Task: estimate the PBEsol result for Li2GeSe2Te in Imm2.
Answer: volume of the unit cell (12 atoms) 302.3 Å³